Simulation summary

crystal, symmetry, method, maximum absolute local magnetic moment on U (atomic-sphere integration) [Bohr magnetons]
Fr2KU2Si4O14, Cmmm, HSE, 1.58